Computed values

Compound; Symmetry; Method; Result
VOF3; I4_1/a; r2SCAN; "conventional cell volume 1063 Å³; number of formula units Z 16; volume per atom 13.29 Å³"
AgH4WNSe4; I-4; rev-vdW-DF2; "conventional cell volume 400.5 Å³; number of formula units Z 2; volume per atom 18.21 Å³"
AgAlSe2; P-4m2; PBEsol; "conventional cell volume (4 atoms) 96.27 Å³; volume per atom 24.07 Å³"
Ti2Ni2Al; P4/mbm; PET-OMat-S (machine-learned potential); "conventional cell volume 140.0 Å³; number of formula units Z 2"
PrCd3P3; P63/mmc; r2SCAN; conventional cell volume (Z = 2) 338.2 Å³
CaPtAu2Ga4; R-3m; r2SCAN; conventional cell volume (hexagonal axes, Z = 3) 472.8 Å³
CaSbO3; R-3; PBEsol; "conventional cell volume (hexagonal axes) 408.9 Å³; number of atoms in the cell 30"
cubic Laves phase TiCo2; -; revTPSS; conventional cell volume (24 atoms) 281.9 Å³
Ge2C; I4_1/amd; PET-OMAD-S (machine-learned potential); "conventional cell volume 181.5 Å³; number of formula units Z 4; volume per atom 15.13 Å³"
Er3Mn3Sb4; Fdd2; PBE; "conventional cell volume 1857 Å³; number of formula units Z 8"
Sc8GeTe4Se3; R-3m; r2SCAN; conventional cell volume (hexagonal axes, 48 atoms) 1102 Å³
Ba2SrAs2; P-3m1; PBEsol; "conventional cell volume 174.9 Å³; number of atoms in the cell 5"
chalcopyrite BeSiAs2; I-42d; MACE-MPA-0+D3(BJ) (machine-learned potential); conventional cell volume (16 atoms) 299.1 Å³
ZrTiN; P4/nmm; PBEsol; "conventional cell volume 81.38 Å³; number of atoms in the cell 6"
KNa2Sb; Fm-3m; SevenNet-l3i5+D3(BJ) (machine-learned potential); conventional cell volume (Z = 4) 440.4 Å³
LaCuI; C2/m; r2SCAN+rVV10; conventional cell volume (12 atoms) 368.5 Å³